DFT results

formula  symmetry  system  functional  remark  result
O6 Pb2 Ta1 Y1  I4/m, tetragonal  at a pressure of 6 GPa  mBJ  -  theoretical smallest direct gap 3.334 eV
K2SrP2O6  C2/m  -  r²SCAN  -  r2SCAN gap without the coupling 5.45 eV
B2 F8 V1  C2/m, monoclinic  -  r2SCAN+U+rVV10 shifted to the HSE06 gap  -  onset of direct absorption at 1 per μm 5.14 eV; theoretical onset above band gap 0.05 eV; onset of direct absorption at 10 per μm 9.62 eV; direct absorption at 589 nm 0.00 per μm; efficiency of an ideal solar cell 0.5 μm thick by direct absorption 0.0 %
NaRuO2F2  P21/c  -  r²SCAN  -  magnetic moment 0.00 μB per atom
monoclinic Pr₂SiO₄Te  -  -  r²SCAN  -  mean Bader basin volume (Pr) 18.5 Å³; mean Bader basin volume (Si) 2.7 Å³; mean Bader basin volume (O) 14.4 Å³; mean Bader basin volume (Te) 44.6 Å³
Cu2 Hg1 S4 Ti1  I-42m, tetragonal  -  r2SCAN+rVV10  -  theoretical smallest direct gap 0.611 eV
zincblende BeSe  F-43m, cubic  interstitial selenium  r2SCAN with HSE06 band edges  -  unpaired electrons (charge +2) 0.00; unpaired electrons (charge +1) 1; unpaired electrons (charge 0) 0.00
Ag1 Cu1 Sc1 Y1  F-43m, cubic  -  GGA-PBEsol  -  formation energy -0.25 eV per atom
TiRu(110) [Pm-3m]/BiAlO₃(11-20) [R3c] stack  -  -  r2SCAN+rVV10 with HSE06 band edges  this method failed a lab check: a barrier's change between two metals on one substrate  electron barrier 0.957 eV; hole barrier 2.72 eV
C₇H₁₅ClN₂O₄  P1, triclinic  -  r2SCAN+rVV10  -  shear modulus 6.7 GPa; Young's modulus 17.7 GPa; Poisson ratio 0.33; density 1.60 g/cm³; hydrostatic bulk modulus 17.2 GPa; universal anisotropy index 1.9
titanium dioxide (100) [P4₂/mnm]/carbon(110) [Fd-3m] interface  -  -  r2SCAN+rVV10  -  shortest distance across 1.39 Å
Mn2ScO6  P-31m  temperature: 300  Boltzmann equation in PET-OMat, on a structure that the potential relaxed and DFT didn't  without scattering by electrons or spins; metallic, and in good metals electrons carry most of the heat; the lattice part leaves out scattering by electrons, so may be too high  mean lattice thermal conductivity at 300 K by the Boltzmann equation in a learned potential 9.31 W/(m K); lattice thermal conductivity in its best direction at 300 K by the Boltzmann equation in a learned potential 10.65 W/(m K); lattice thermal conductivity in its worst direction at 300 K by the Boltzmann equation in a learned potential 6.64 W/(m K); ratio of the best direction's lattice thermal conductivity to the worst's at 300 K by the Boltzmann equation in a learned potential 1.60; mean lattice thermal conductivity with one isotope of each element at 300 K by the Boltzmann equation in a learned potential 9.32 W/(m K); lattice thermal conductivity along a at 300 K by the Boltzmann equation in a learned potential 10.65 W/(m K)